Within r2SCAN+rVV10, I-42d ZnSnAs2(110) on I-42d AgInS2(110) (remark: not checked against measurements) is found to have a band offset VBM(ZnSnAs<sub>2</sub>) − VBM(AgInS<sub>2</sub>) of 0.72 eV and a band offset CBM(ZnSnAs<sub>2</sub>) − CBM(AgInS<sub>2</sub>) of 0.21 eV. Within r2SCAN+rVV10 with HSE06 band edges, P21/m PbTi3O7(001) on Fm-3m CaF2(111) is found to have a band offset VBM(PbTi<sub>3</sub>O<sub>7</sub>) − VBM(CaF<sub>2</sub>) of 3.42 eV and a band offset CBM(PbTi<sub>3</sub>O<sub>7</sub>) − CBM(CaF<sub>2</sub>) of -2.79 eV. orthorhombic GeS(100) covered by tetragonal Ag<sub>4</sub>SiO<sub>4</sub>(101) was studied in r2SCAN+rVV10 with HSE06 band edges, where its band offset VBM(Ag<sub>4</sub>SiO<sub>4</sub>) − VBM(GeS) equals -0.72 eV and its band offset CBM(Ag<sub>4</sub>SiO<sub>4</sub>) − CBM(GeS) equals -0.61 eV. Within r2SCAN+rVV10 with HSE06 band edges, cubic AlAs(110) covered by cubic antiperovskite Ca<sub>3</sub>PN(110) is found to have a band offset VBM(Ca<sub>3</sub>PN) − VBM(AlAs) of 1.44 eV and a band offset CBM(Ca<sub>3</sub>PN) − CBM(AlAs) of 1.08 eV. Within r2SCAN+rVV10 with HSE06 band edges, orthorhombic CsPbBr<sub>3</sub>(010) covered by rock-salt KF(100) is found to have a band offset VBM(KF) − VBM(CsPbBr<sub>3</sub>) of -3.45 eV and a band offset CBM(KF) − CBM(CsPbBr<sub>3</sub>) of 3.28 eV. rhombohedral InSe(0001) covered by orthorhombic Ba<sub>2</sub>ZnBi<sub>2</sub>(011), fit 2 was studied in r2SCAN+rVV10 with HSE06 band edges, where its band offset VBM(Ba<sub>2</sub>ZnBi<sub>2</sub>) − VBM(InSe) equals 1.82 eV and its band offset CBM(Ba<sub>2</sub>ZnBi<sub>2</sub>) − CBM(InSe) equals 0.731 eV. Within r2SCAN+rVV10 with HSE06 band edges, orthorhombic Ca<sub>2</sub>Si(100) covered by hexagonal CdSe(0001)A, fit 3 is found to have a band offset VBM(CdSe) − VBM(Ca<sub>2</sub>Si) of -1.18 eV and a band offset CBM(CdSe) − CBM(Ca<sub>2</sub>Si) of -0.398 eV. cubic CdTe(110) covered by cubic Si(110) was studied in r2SCAN+rVV10 with HSE06 band edges, where its band offset VBM(Si) − VBM(CdTe) equals 0.84 eV and its band offset CBM(Si) − CBM(CdTe) equals 0.66 eV. In the lab, the interface of Si with CdTe shows a valence band offset of 0.75 eV (Si's edge is the higher, Si overlayer on f substrate, photoemission) and a conduction band offset of 0.42 eV (in size, amorphous Si on cleaved CdTe, photoemission). Within hybrid DFT (HSE06), F-43m InAs(100) on I-42d ZnSnSb2(100), fit 3 (remark: not checked against measurements) is found to have a band offset VBM(InAs) − VBM(ZnSnSb<sub>2</sub>) of -0.67 eV and a band offset CBM(InAs) − CBM(ZnSnSb<sub>2</sub>) of -0.75 eV. Within r2SCAN+rVV10 with HSE06 band edges, hexagonal BeO(10-10) covered by monoclinic Al<sub>2</sub>O<sub>3</sub>(100) is found to have a band offset VBM(Al<sub>2</sub>O<sub>3</sub>) − VBM(BeO) of 1.17 eV and a band offset CBM(Al<sub>2</sub>O<sub>3</sub>) − CBM(BeO) of -1.79 eV. Pbcn BiVO4(001) on P42/mmc PtS(110) was studied in r2SCAN+rVV10 with HSE06 band edges, where its band offset VBM(BiVO<sub>4</sub>) − VBM(PtS) equals -1.94 eV. Within r2SCAN+rVV10 with HSE06 band edges, monoclinic Ga<sub>2</sub>O<sub>3</sub>(100) covered by orthorhombic BaPdS<sub>2</sub>(110) is found to have a band offset VBM(BaPdS<sub>2</sub>) − VBM(Ga<sub>2</sub>O<sub>3</sub>) of 3.36 eV and a band offset CBM(BaPdS<sub>2</sub>) − CBM(Ga<sub>2</sub>O<sub>3</sub>) of 0.39 eV. P63mc AlN(10-10) on Pnma LaYO3(110) was studied in r2SCAN+rVV10 with HSE06 band edges, where its band offset VBM(AlN) − VBM(LaYO<sub>3</sub>) equals 0.60 eV and its band offset CBM(AlN) − CBM(LaYO<sub>3</sub>) equals -0.11 eV. Within r2SCAN+rVV10 with HSE06 band edges, tetragonal MgF<sub>2</sub>(100) covered by rock-salt NiO(100) is found to have a band offset VBM(NiO) − VBM(MgF<sub>2</sub>) of 5.49 eV and a band offset CBM(NiO) − CBM(MgF<sub>2</sub>) of 0.483 eV. cubic CdSe(110) covered by tetragonal CdSnAs<sub>2</sub>(110) was studied in hybrid DFT (HSE06) (remark: not checked against measurements), where its band offset VBM(CdSnAs<sub>2</sub>) − VBM(CdSe) equals 0.89 eV and its band offset CBM(CdSnAs<sub>2</sub>) − CBM(CdSe) equals -0.31 eV. F-43m CdS(111)A on P-3m1 Ge2Sb2Te5(0001) was studied in r2SCAN+rVV10 with HSE06 band edges, where its band offset VBM(CdS) − VBM(Ge<sub>2</sub>Sb<sub>2</sub>Te<sub>5</sub>) equals -0.796 eV and its band offset CBM(CdS) − CBM(Ge<sub>2</sub>Sb<sub>2</sub>Te<sub>5</sub>) equals 0.981 eV.